First-principles data

According to HSE06 + SOC, holes in Ag2MoO4 (Fd-3m) has a S at carrier concentration 1e+18 cm⁻³ and T = 300 K of 631 uV/K, a S at carrier concentration 1e+19 cm⁻³ and T = 300 K of 434 uV/K, a S at carrier concentration 1e+20 cm⁻³ and T = 300 K of 251 uV/K and a S at carrier concentration 1e+21 cm⁻³ and T = 300 K of 130 uV/K.